Calculations on a neutral Pd vacancy (site 2 of 3) in Ba2Pd4AuSb3 (P-4m2) (30-atom cell) with PBEsol yield a density of states within about 0.4 eV of the Fermi energy of 0.517 states/eV per atom.
With r²SCAN+rVV10, we obtain for Bi12Rh4Sr (Im-3) a σ_abs/V for a small spherical nanoparticle in water at λ = 400–700 nm of 12 μm²/μm³ and a σ_abs/V for a small spherical nanoparticle in water at λ = 700–1350 nm of 3.3 μm²/μm³.
With r²SCAN, we obtain for Ag7Y2O2Br7Cl2 (I4/mmm) a crystallographic density Dx of 5.87 g/cc, an energy above the convex hull of competing phases of 46 meV/atom and an energy of cohesion of 3.60 eV per atom.
With r²SCAN+SOC, we obtain for W4Si3Ge5 (Imm2) a density of states within about 0.4 eV of the Fermi energy of 0.175 states/eV per atom.
Calculations on CuC5O2N2H3Br (Pmc2_1) with r²SCAN+rVV10 yield a bare conduction-electron plasma energy Ep of 1.45 eV, a smallest eigenvalue of the unscreened plasma frequency tensor of 0.03 eV, a lowest-energy plasmon of 1.01 eV, a spectral width of the transmission window above the plasmon of 1.95 eV, a percentage of solar radiation absorbed by an opaque slab of 85 % and a visible light transmission (VLT) through a 10 nm film of 88 %.
With r²SCAN, we obtain for Pd-site In (In(Pd)) (site 2 of 2) in D024 Pd3Ti (P6_3/mmc) (1 in 36) a length of lattice vector a of 5.518 angstrom, a length of lattice vector c of 9.059 angstrom, an average distance from the dopant site to its 12 nearest neighbors of 2.817 angstrom and a change in average atomic volume of 0.976 %.
With r²SCAN+rVV10 with HSE06 band edges, we obtain for 1L antimonene on a TiS2 electrode (remark: this method failed a lab check: a barrier's change between two contacts, against spectra) a Schottky barrier height for electrons of 1.64 eV and a Schottky barrier height for holes of -0.169 eV.
Calculations on AlHf3N (Cmcm) with r²SCAN yield a superconducting critical temperature Tc at μ* = 0.10 of 0.69 K and a superconducting critical temperature Tc at μ* = 0.16 of 0.00 K.